DFT results

AuAsS (space group Pnma) | r2SCAN | unit cell volume 273.2 Å³ | number of atoms in the cell 12
AlAu$_{2}$SnSr (space group Imm2, orthorhombic) | PBEsol | unit cell volume 226.6 Å³ | number of atoms in the cell 10
Se$_{3}$SrZr (space group Pnma, orthorhombic) | r2SCAN | unit cell volume (20 atoms) 537.8 Å³
Ba$_{2}$HfO$_{6}$Zr (space group P4/mmm, tetragonal) | vdW-DF-C09 | unit cell volume (10 atoms) 146.1 Å³
V2OsBe3 (space group P63/mmc) | r2SCAN | unit cell volume 132.8 Å³ | number of formula units Z 2 | volume per atom 11.07 Å³
TaAu (space group Cmmm) | HSE06 | unit cell volume 69.28 Å³ | number of formula units Z 2
AgPd$_{4}$Sn (space group F$\bar{4}$3m, cubic) | PBEsol | unit cell volume 401.9 Å³ | number of atoms in the cell 24 | volume per atom 16.75 Å³
C$_{2}$SiZr (space group P6$_{3}$mc, hexagonal) | PET-OMat-S (machine-learned potential) | unit cell volume 108.5 Å³ | number of formula units Z 2 | volume per atom 13.57 Å³
InS (space group P6$_{3}$mc, hexagonal) | MACE-MPA-0 (machine-learned potential) | unit cell volume (4 atoms) 112.1 Å³
Ca$_{2}$Cr$_{3}$Ni$_{3}$P$_{6}$Sr (space group F222, orthorhombic) | r2SCAN | unit cell volume (60 atoms) 982.2 Å³
Hg$_{3}$Pd$_{13}$ (space group Amm2, orthorhombic) | r2SCAN | unit cell volume (Z = 2) 506.9 Å³
BInMnO$_{5}$ (space group P$\bar{1}$, triclinic) | r²SCAN+U | unit cell volume (48 atoms) 483.8 Å³
Co$_{3}$IrS$_{4}$Sb$_{4}$ (space group R3, rhombohedral) | r2SCAN | unit cell volume (hexagonal axes, 36 atoms) 616.3 Å³
S$_{3}$SeSnTi (space group C2/m, monoclinic) | HSE06 | unit cell volume 541.6 Å³ | number of atoms in the cell 24
Mn$_{3}$Rh$_{4}$V (space group Im$\bar{3}$m, cubic) | r2SCAN | unit cell volume 222.1 Å³ | number of formula units Z 2
Ca$_{5}$P$_{6}$Sn$_{2}$ (space group Pbam, orthorhombic) | r2SCAN | unit cell volume (Z = 2) 620.9 Å³